According to r2SCAN meta-GGA, monoclinic Nb$_{2}$O$_{6}$Ra (P2$_{1}$/c) has a root-mean-square displacement of Ra along one axis at 0 K of 0.036 Å, a root-mean-square displacement of Nb along one axis at 0 K of 0.032 Å and a root-mean-square displacement of O along one axis at 0 K of 0.059 Å. At the r2SCAN meta-GGA level, phase II cesium nitrate shows a root-mean-square displacement of Cs along one axis at 0 K of 0.050 Å, a root-mean-square displacement of N along one axis at 0 K of 0.063 Å and a root-mean-square displacement of O along one axis at 0 K of 0.085 Å. According to r2SCAN meta-GGA, cubic AgF$_{6}$GaRb$_{2}$ (Fm$\bar{3}$m) has a root-mean-square displacement of Rb along one axis at 0 K of 0.053 Å, a root-mean-square displacement of Ag along one axis at 0 K of 0.043 Å, a root-mean-square displacement of Ga along one axis at 0 K of 0.040 Å and a root-mean-square displacement of F along one axis at 0 K of 0.078 Å. At the r2SCAN meta-GGA level, CrRh3 (Pm-3m) shows a root-mean-square displacement of Cr along one axis at 0 K of 0.041 Å and a root-mean-square displacement of Rh along one axis at 0 K of 0.032 Å. At the r2SCAN meta-GGA level, rhombohedral KO$_{2}$Tl (R$\bar{3}$m) shows a root-mean-square displacement of K along one axis at 0 K of 0.056 Å, a root-mean-square displacement of Tl along one axis at 0 K of 0.031 Å and a root-mean-square displacement of O along one axis at 0 K of 0.060 Å. According to r2SCAN+U, FeAlF6 (R-3) has a root-mean-square displacement of Fe along one axis at 0 K of 0.038 Å, a root-mean-square displacement of Al along one axis at 0 K of 0.043 Å and a root-mean-square displacement of F along one axis at 0 K of 0.060 Å. At the r2SCAN meta-GGA level, Ba2LaCu5S6 (C2/m) shows a root-mean-square displacement of Ba along one axis at 0 K of 0.040 Å, a root-mean-square displacement of La along one axis at 0 K of 0.035 Å, a root-mean-square displacement of Cu along one axis at 0 K of 0.053 Å and a root-mean-square displacement of S along one axis at 0 K of 0.052 Å. According to r2SCAN meta-GGA, CuAl2-type NiTa$_{2}$ has a root-mean-square displacement of Ta along one axis at 0 K of 0.029 Å and a root-mean-square displacement of Ni along one axis at 0 K of 0.036 Å. At the r2SCAN+rVV10 level, orthorhombic As$_{2}$K$_{2}$LiTi (Ibam) shows a root-mean-square displacement of K along one axis at 0 K of 0.063 Å, a root-mean-square displacement of Li along one axis at 0 K of 0.093 Å, a root-mean-square displacement of Ti along one axis at 0 K of 0.045 Å and a root-mean-square displacement of As along one axis at 0 K of 0.046 Å. At the r2SCAN meta-GGA level, N$_{4}$O$_{3}$Si$_{3}$Y$_{2}$ melilite shows a root-mean-square displacement of Y along one axis at 0 K of 0.037 Å, a root-mean-square displacement of Si along one axis at 0 K of 0.039 Å, a root-mean-square displacement of O along one axis at 0 K of 0.054 Å and a root-mean-square displacement of N along one axis at 0 K of 0.054 Å. According to r2SCAN+U, orthorhombic AlO$_{5}$Sr$_{2}$V (Ima2) has a root-mean-square displacement of Sr along one axis at 0 K of 0.039 Å, a root-mean-square displacement of Al along one axis at 0 K of 0.042 Å, a root-mean-square displacement of V along one axis at 0 K of 0.038 Å and a root-mean-square displacement of O along one axis at 0 K of 0.057 Å. At the r2SCAN meta-GGA level, body-centered cubic sodium shows a root-mean-square displacement of Na along one axis at 0 K of 0.100 Å. At the r2SCAN+U level, orthorhombic Ba$_{2}$Cr$_{3}$O$_{7}$Y (Pmmm) shows a root-mean-square displacement of Ba along one axis at 0 K of 0.034 Å, a root-mean-square displacement of Y along one axis at 0 K of 0.036 Å, a root-mean-square displacement of Cr along one axis at 0 K of 0.038 Å and a root-mean-square displacement of O along one axis at 0 K of 0.057 Å. At the r2SCAN meta-GGA level, orthorhombic Dy$_{3}$GaS$_{6}$ (Cmc2$_{1}$) shows a root-mean-square displacement of Dy along one axis at 0 K of 0.035 Å, a root-mean-square displacement of Ga along one axis at 0 K of 0.043 Å and a root-mean-square displacement of S along one axis at 0 K of 0.050 Å. According to r2SCAN meta-GGA, monoclinic NdS$_{6}$Y$_{3}$ (P2$_{1}$/m) has a root-mean-square displacement of Nd along one axis at 0 K of 0.035 Å, a root-mean-square displacement of Y along one axis at 0 K of 0.040 Å and a root-mean-square displacement of S along one axis at 0 K of 0.051 Å. According to r2SCAN meta-GGA, alpha-MnSe (Fm-3m) has a root-mean-square displacement of Mn along one axis at 0 K of 0.053 Å and a root-mean-square displacement of Se along one axis at 0 K of 0.043 Å. At the r2SCAN+rVV10 level, orthorhombic Ba$_{2}$InS$_{5}$Y (Cmc2$_{1}$) shows a root-mean-square displacement of Ba along one axis at 0 K of 0.040 Å, a root-mean-square displacement of Y along one axis at 0 K of 0.040 Å, a root-mean-square displacement of In along one axis at 0 K of 0.042 Å and a root-mean-square displacement of S along one axis at 0 K of 0.054 Å. At the r2SCAN meta-GGA level, monoclinic Ga$_{2}$N$_{4}$Sr$_{3}$ (C2/c) shows a root-mean-square displacement of Sr along one axis at 0 K of 0.041 Å, a root-mean-square displacement of Ga along one axis at 0 K of 0.037 Å and a root-mean-square displacement of N along one axis at 0 K of 0.057 Å. According to r2SCAN meta-GGA, orthorhombic AgO$_{4}$PdRh (Imma) has a root-mean-square displacement of Ag along one axis at 0 K of 0.043 Å, a root-mean-square displacement of Pd along one axis at 0 K of 0.030 Å, a root-mean-square displacement of Rh along one axis at 0 K of 0.030 Å and a root-mean-square displacement of O along one axis at 0 K of 0.052 Å. At the r2SCAN meta-GGA level, rhombohedral AsF$_{6}$In (R$\bar{3}$) shows a root-mean-square displacement of In along one axis at 0 K of 0.064 Å, a root-mean-square displacement of As along one axis at 0 K of 0.048 Å and a root-mean-square displacement of F along one axis at 0 K of 0.079 Å. At the r2SCAN meta-GGA level, orthorhombic Al$_{2}$GeLa$_{2}$S$_{8}$ (Cmc2$_{1}$) shows a root-mean-square displacement of La along one axis at 0 K of 0.039 Å, a root-mean-square displacement of Al along one axis at 0 K of 0.051 Å, a root-mean-square displacement of Ge along one axis at 0 K of 0.041 Å and a root-mean-square displacement of S along one axis at 0 K of 0.054 Å. According to r2SCAN meta-GGA, Na3Sn2ClF6 (R-3c) has a root-mean-square displacement of Na along one axis at 0 K of 0.068 Å, a root-mean-square displacement of Sn along one axis at 0 K of 0.045 Å, a root-mean-square displacement of Cl along one axis at 0 K of 0.076 Å and a root-mean-square displacement of F along one axis at 0 K of 0.070 Å. At the r2SCAN meta-GGA level, tetragonal Al$_{8}$Fe$_{4}$Hf (I4/mmm) shows a root-mean-square displacement of Hf along one axis at 0 K of 0.033 Å, a root-mean-square displacement of Fe along one axis at 0 K of 0.038 Å and a root-mean-square displacement of Al along one axis at 0 K of 0.049 Å. At the r2SCAN meta-GGA level, rhombohedral B$_{12}$ClCs$_{3}$H$_{12}$ (R$\bar{3}$m) shows a root-mean-square displacement of Cs along one axis at 0 K of 0.052 Å, a root-mean-square displacement of B along one axis at 0 K of 0.065 Å, a root-mean-square displacement of H along one axis at 0 K of 0.137 Å and a root-mean-square displacement of Cl along one axis at 0 K of 0.074 Å. At the r2SCAN meta-GGA level, orthorhombic Ca$_{3}$Ge$_{4}$Pd$_{4}$ (Immm) shows a root-mean-square displacement of Ca along one axis at 0 K of 0.055 Å, a root-mean-square displacement of Pd along one axis at 0 K of 0.041 Å and a root-mean-square displacement of Ge along one axis at 0 K of 0.043 Å. At the r2SCAN+U level, rhombohedral Fe$_{4}$NiO$_{8}$Zn (R3m) shows a root-mean-square displacement of Zn along one axis at 0 K of 0.040 Å, a root-mean-square displacement of Ni along one axis at 0 K of 0.038 Å, a root-mean-square displacement of Fe along one axis at 0 K of 0.039 Å and a root-mean-square displacement of O along one axis at 0 K of 0.052 Å. At the r2SCAN meta-GGA level, tetragonal AsB$_{2}$P (I$\bar{4}$2d) shows a root-mean-square displacement of B along one axis at 0 K of 0.052 Å, a root-mean-square displacement of As along one axis at 0 K of 0.033 Å and a root-mean-square displacement of P along one axis at 0 K of 0.040 Å. According to r2SCAN+rVV10, monoclinic NbS$_{4}$ (C2/c) has a root-mean-square displacement of Nb along one axis at 0 K of 0.038 Å and a root-mean-square displacement of S along one axis at 0 K of 0.056 Å. At the r2SCAN meta-GGA level, rhombohedral B$_{2}$MgO$_{6}$Si (R$\bar{3}$) shows a root-mean-square displacement of Mg along one axis at 0 K of 0.050 Å, a root-mean-square displacement of Si along one axis at 0 K of 0.039 Å, a root-mean-square displacement of B along one axis at 0 K of 0.049 Å and a root-mean-square displacement of O along one axis at 0 K of 0.048 Å. According to r2SCAN meta-GGA, orthorhombic NaAl(CO$_{3}$)(OH)$_{2}$ (sodium aluminum carbonate hydroxide) (Imma) has a root-mean-square displacement of Na along one axis at 0 K of 0.070 Å, a root-mean-square displacement of Al along one axis at 0 K of 0.047 Å, a root-mean-square displacement of H along one axis at 0 K of 0.125 Å, a root-mean-square displacement of C along one axis at 0 K of 0.052 Å and a root-mean-square displacement of O along one axis at 0 K of 0.059 Å. According to r2SCAN meta-GGA, monoclinic Ca$_{2}$O$_{8}$Ru$_{3}$ (C2/m) has a root-mean-square displacement of Ca along one axis at 0 K of 0.047 Å, a root-mean-square displacement of Ru along one axis at 0 K of 0.033 Å and a root-mean-square displacement of O along one axis at 0 K of 0.055 Å. According to r2SCAN meta-GGA, MgIn2HfO6 (R3) has a root-mean-square displacement of Mg along one axis at 0 K of 0.050 Å, a root-mean-square displacement of In along one axis at 0 K of 0.033 Å, a root-mean-square displacement of Hf along one axis at 0 K of 0.028 Å and a root-mean-square displacement of O along one axis at 0 K of 0.053 Å.